Crystal  Symmetry  Functional  Remark  Result
SrZnGe2O6  R-3, No. 148  PBEsol+D3  -  unit cell volume (hexagonal axes) 397.3 Å³; number of atoms in the cell 30
cesium lead fluoride  R3c, No. 161  r2SCAN meta-GGA  -  unit cell volume (hexagonal axes) 662.7 Å³; number of atoms in the cell 30
VCo3  P63/mmc, No. 194  r2SCAN+D4  -  unit cell volume 258.2 Å³; number of formula units Z 6; volume per atom 10.76 Å³
PdRhIrS4  Imma, No. 74  r2SCAN meta-GGA  -  unit cell volume 488.9 Å³; number of atoms in the cell 28
calcium orthovanadate  R-3m, No. 166  DFT (PBEsol)  -  unit cell volume (hexagonal axes, 39 atoms) 492.5 Å³
Cs3NbPo4  I-43m, No. 217  DFT (PBEsol)  -  unit cell volume 772.8 Å³; number of atoms in the cell 16; volume per atom 48.30 Å³
ZnSiN2  R3m  DFT (PBE)  -  unit cell volume (hexagonal axes) 130.0 Å³; number of formula units Z 3
zinc-blende cadmium sulfide  -  PBE+U  -  unit cell volume 208.8 Å³; number of formula units Z 4
simple cubic tin  -  PBE+D3  -  unit cell volume (1 atom) 29.56 Å³
Cs5KSb2  P-6m2, No. 187  BEEF-vdW  -  unit cell volume 462.2 Å³; number of formula units Z 1; volume per atom 57.77 Å³
In5GaN6  P2/m, No. 10  HSE06 hybrid DFT  -  unit cell volume 143.7 Å³; number of formula units Z 1
CdSnSeO6  P312, No. 149  PBEsol+D3  -  unit cell volume 110.6 Å³; number of formula units Z 1; volume per atom 12.29 Å³
MgYAgCu  F-43m, No. 216  TM  -  unit cell volume (16 atoms) 308.2 Å³
LuF3  Pm-3m  PET-OMat-S (machine-learned potential)  -  unit cell volume 76.71 Å³; number of formula units Z 1
Nb6GaPb  Pm-3  r2SCAN meta-GGA  -  unit cell volume (Z = 1) 145.3 Å³
Zn6SSe2Te3  Pm  MACE-MPA-0 (machine-learned potential)  -  unit cell volume (12 atoms) 311.5 Å³
YbFeOSe  P63mc, No. 186  r2SCAN meta-GGA  -  unit cell volume 143.0 Å³; number of atoms in the cell 8
germanium phosphide  P-3m1, No. 164  r2SCAN+D3(BJ)  doubtful: it relaxed to a cell whose proportions differ from the given one's by over 8%  unit cell volume (Z = 2) 86.81 Å³; volume per atom 21.70 Å³
In2Ga4SeS5  Cm, No. 8  PET-MAD-S 1.6+D3(BJ) (machine-learned potential)  -  unit cell volume 565.5 Å³; number of formula units Z 2; volume per atom 23.56 Å³
Zn6P3Br2Cl  P31m  DFT-LDA  -  unit cell volume (12 atoms) 261.9 Å³
InAl4N5  Imm2  DFT (PBEsol)  -  unit cell volume 226.6 Å³; number of atoms in the cell 20
Sc15C19  P4/mnc  r2SCAN meta-GGA  -  unit cell volume 829.6 Å³; number of atoms in the cell 68
SbAuF6  R-3, No. 148  DFT-LDA  doubtful: it relaxed to a cell whose proportions differ from the given one's by over 8%  unit cell volume (hexagonal axes) 319.0 Å³; number of formula units Z 3; volume per atom 13.29 Å³
Sr2PdI  P21/m, No. 11  PET-OMat-S (machine-learned potential)  -  unit cell volume 275.6 Å³; number of atoms in the cell 8
AgPdCrF6  P-31c, No. 163  PBE+U  -  unit cell volume (18 atoms) 249.7 Å³
NaLa3Te4  I4/mmm, No. 139  r2SCAN meta-GGA  -  unit cell volume (16 atoms) 546.2 Å³; volume per atom 34.14 Å³
ordered RuTe0.5Se1.5  P21, No. 4  DFT (PBEsol)  -  unit cell volume 220.5 Å³; number of atoms in the cell 12
ScV3O4Cl4  Fmm2, No. 42  r2SCAN+D3(BJ)  -  unit cell volume 807.3 Å³; number of formula units Z 4
Mo3As  P4/nmm, No. 129  r2SCAN meta-GGA  -  unit cell volume (Z = 2) 126.2 Å³
Li3YSc2S3Te3  P31m, No. 157  DFT (PBEsol)  -  unit cell volume 288.6 Å³; number of formula units Z 1
ordered ZrGe0.5Si0.5O4  I-4, No. 82  DFT-LDA  -  unit cell volume 236.8 Å³; number of atoms in the cell 24; volume per atom 9.867 Å³
ordered AlSb0.25As0.75  P63mc, No. 186  r2SCAN+rVV10  -  unit cell volume (16 atoms) 387.7 Å³